{"compound": "tetragonal Co4Mg3Ti", "space_group": "P4/mmm", "method": "DFT (r2SCAN)", "volume of the unit cell (Z = 1) [Å³]": 104.1, "volume per atom [Å³]": 13.01}
{"compound": "tetragonal CuRuTi2", "space_group": "P4/mmm", "method": "PET-OMat-S (machine-learned potential)", "volume of the unit cell (12 atoms) [Å³]": 175.2}
{"compound": "monoclinic As4CdGePbZn", "space_group": "C2", "method": "DFT-PBEsol", "volume of the unit cell (Z = 2) [Å³]": 409.9, "volume per atom [Å³]": 25.62}
{"compound": "HgSb3", "space_group": "I4/mmm", "method": "vdW-DF-cx", "volume of the unit cell [Å³]": 208.6, "number of formula units Z": 2}